Computed values

Formula	Space group	Theory	Result	measured
Zn2W3O8	P63mc	hybrid DFT (HSE06)	theoretical smallest direct gap 3.07 eV; theoretical band gap in the presence of spin-orbit coupling 2.93 eV	-
Cs$_{2}$TlSbCl$_{6}$	Fm$\bar{3}$m	r²SCAN+rVV10	theoretical smallest direct gap 1.52 eV; theoretical band gap in the presence of spin-orbit coupling 0.89 eV	-
Rb$_{2}$FeCl$_{2}$F$_{2}$	C2/m	hybrid DFT (HSE06)	theoretical smallest direct gap 4.41 eV	-
bismuth indium sulfide Bi$_{4}$In$_{2}$S$_{9}$	P$\bar{3}$c1	hybrid DFT (HSE06)	theoretical smallest direct gap 1.26 eV; theoretical band gap in the presence of spin-orbit coupling 0.86 eV; theoretical smallest same-k valence-to-conduction gap with SOC 0.86 eV	-
Cu2MgSiTe4	Pmn21	r²SCAN+rVV10	theoretical smallest direct gap 0.82 eV	-
YSiSe3	P21/c	hybrid DFT (HSE06)	theoretical smallest direct gap 2.82 eV; theoretical band gap in the presence of spin-orbit coupling 2.71 eV	-
C$_{9}$H$_{5}$FN$_{2}$O$_{3}$	P2$_{1}$/c	r²SCAN+rVV10	theoretical smallest direct gap 2.55 eV	-
ilmenite-type CaSnO$_{3}$	-	hybrid DFT (HSE06)	theoretical smallest direct gap 5.13 eV; volumetric mass density 5.14 g/cm3; formation energy with respect to competing phases -10 meV atom⁻¹	CaSnO3 (perovskite type, Pnma): density 5.572 g/cm³ (X-ray cell volume)